Computed values

Sc7Sn3N2 in I4/mmm by r2SCAN meta-GGA => ε′(633 nm) 5.5, imaginary dielectric function ε_2(633 nm) 17
Co2RhIr2 in P-3m1 by r2SCAN meta-GGA => ε′(633 nm) -26, imaginary dielectric function ε_2(633 nm) 33
LaY2P in R-3m by r²SCAN+rVV10 => ε′(633 nm) -2.4, imaginary dielectric function ε_2(633 nm) 9.6
Zr4Bi2Sb in I-42d by r2SCAN meta-GGA => ε′(633 nm) 2.4, imaginary dielectric function ε_2(633 nm) 14